Simulation summary

According to r2SCAN+rVV10, La₄BiAsS₂ (P2/m) has a K_0 of 72 GPa.

According to r2SCAN+rVV10, Ba₃TiS₅ (I4/mcm) has an in-plane (ab) hole effective mass of 1.4 m0 and a hole effective mass along the c axis of 0.39 m0.

At the r2SCAN+rVV10 level, OsBr₂F₂ (Cmmm) shows a net magnetic moment μ of 0.0 μ_B/atom.

According to r2SCAN+rVV10, the GeI₃ (101̄4) surface (R3̄) has a γ_surf of 0.1 J/m^2.